r2SCAN+rVV10+SOC gives rhombohedral BaCa3Pb8 (space group R32) a cell volume (hexagonal axes) of 1307 Å³ and a number of formula units Z of 3. PET-MAD-S 1.6 (machine-learned potential) gives SnGeSi4 (space group Imm2) a conventional cell volume of 273.6 Å³, a number of formula units Z of 2 and a volume per atom of 22.80 Å³. r2SCAN+rVV10 predicts that rhombohedral Sc2Te3 (space group R-3c) has a unit cell volume (hexagonal axes, 30 atoms) of 902.1 Å³. r2SCAN+rVV10 gives cubic antiperovskite Ca3GeO a unit cell volume of 102.8 Å³ and a number of formula units Z of 1. SevenNet-l3i5+D3(BJ) (machine-learned potential) predicts that monoclinic Pb3ZrTi2O9 (space group Cm) has a cell volume of 405.0 Å³, a number of formula units Z of 2 and a volume per atom of 13.50 Å³. r2SCANh gives bcc V a volume of the unit cell (2 atoms) of 26.70 Å³. r²SCAN gives cubic Tl2SeBr6 (space group Fm-3m) a volume of the conventional unit cell of 1136 Å³ and a number of formula units Z of 4. r2SCAN+rVV10 gives monoclinic Au2PS2 (space group C2/m) a unit-cell volume of 438.6 Å³, a number of formula units Z of 4 and a volume per atom of 21.93 Å³. r²SCAN gives tetragonal Sr2Pd3PtSi4 (space group P-4m2) a unit cell volume of 184.9 Å³ and a number of formula units Z of 1. r²SCAN predicts that rhombohedral ordered Mg0.2Zn0.8Se0.6Te0.4 (space group R3m) has a volume of the conventional unit cell (hexagonal axes) of 776.3 Å³ and a number of atoms in the cell of 30. GGA-PBEsol gives rhombohedral AlMo (space group R-3m) a volume of the conventional unit cell (hexagonal axes, 6 atoms) of 91.63 Å³. r²SCAN gives cubic PmMg2 (space group Fd-3m) a conventional cell volume (Z = 8) of 642.5 Å³ and a volume per atom of 26.77 Å³. SevenNet-l3i5 (machine-learned potential) predicts that orthorhombic AlNbO4 (space group Cmc21) has a conventional cell volume (24 atoms) of 300.3 Å³. r²SCAN predicts that monoclinic Zn4Cd2Te5Se (space group Cm) has a unit-cell volume (24 atoms) of 711.7 Å³. LDA+SOC gives trigonal ordered AlAs0.5Sb0.5 (space group P3m1) a volume of the unit cell (4 atoms) of 102.1 Å³. GGA-PBEsol gives monoclinic SnWO5 (space group C2) a cell volume of 334.1 Å³ and a number of atoms in the cell of 28.